r2SCAN gives Rh$_{6}$ScSiP$_{3}$ (P-6) a P 3p electron count per atom (filled states) of 3.4 and a mean energy of the filled phosphorus 3p states measured from the Fermi level of -5.20 eV. r2SCAN+U predicts that the thallium nickel oxide TlNi$_{3}$O$_{6}$ (C2/m) has an electron mass 6° off the a-axis of 0.87 m₀, a m$_{e}$* along b of 2.7 m₀ and a m$_{e}$* at 6° from the ab-plane normal of 3.2 m₀. r2SCAN gives the tungsten molybdenum boride WMoB$_{2}$ (Pmc2$_{1}$) a volume-normalized absorption cross section of a small nanosphere in water (400–700 nm) of 15 μm²/μm³ and a volume-normalized absorption cross section of a small nanosphere in water (700–1350 nm) of 3.5 μm²/μm³. HSE06 + spin-orbit coupling predicts that holes in barium magnesium gallium phosphide Ba$_{2}$MgGa$_{2}$P$_{4}$ (C2/m) has a (S²σ/τ)_max at T = 300 K of 23 ×10¹⁰ W/(m K² s), a (S²σ/τ)_max at T = 600 K of 46 ×10¹⁰ W/(m K² s) and a (S²σ/τ)_max at T = 900 K of 65 ×10¹⁰ W/(m K² s). PBEsol predicts that Nb$_{5}$CuAl$_{4}$ intermetallic (P4/mmm) has a cell volume per atom of 16 Å3/atom. HSE06 predicts that Cu$_{2}$Sc$_{2}$S$_{2}$TeSe (Cm) has a theoretical density of 4.789 g cm⁻³, an average nearest-neighbor distance of 2.441 Å, an a-axis lattice constant of 14.29 Å, a b lattice parameter of 3.831 Å, a lattice constant c of 6.749 Å and a lattice parameter β (conventional cell) of 113.7 deg. r2SCAN predicts that KTaP$_{4}$O$_{13}$ (P2$_{1}$2$_{1}$2$_{1}$) has an unsigned quadrupole coupling constant (QCC) of Ta of 305 MHz and a highest nuclear quadrupole resonance frequency of tantalum of 64.6 MHz. Boltzmann equation in PET-MAD, on a structure that the potential relaxed and DFT didn't, with Th's mass set to 100 predicts that the thorium telluride ThTe$_{2}$ (P-3m1) (temperature: 300, mass of: Th, mass: 100.0) has a relative coherence contribution to the lattice thermal conductivity at 300 K (BTE, machine-learned potential, mass of one element modified) of 0.23 %, a four-phonon scattering fraction for heat-carrying phonons at 300 K (BTE, MLIP, one element's mass changed) of 10.8 %, a mean free path Λ$_{50}$ at which the normalized cumulative κ$_{lat}$ reaches 0.5 (BTE with an ML potential, one element's mass modified, T = 300 K) of 58.9 nm, an a-axis phonon thermal conductivity κ$_{ph}$ at T = 300 K (Boltzmann transport, machine-learned force field, one element's mass artificially changed) of 10.59 W/m·K, a κ$_{L}$ along b at 300 K (BTE, MLIP, one element's mass modified) of 10.59 W/m·K and a phonon thermal conductivity in the c direction at 300 K from the Boltzmann transport equation using a machine-learned interatomic potential, with one element's mass altered of 0.56 W/m·K.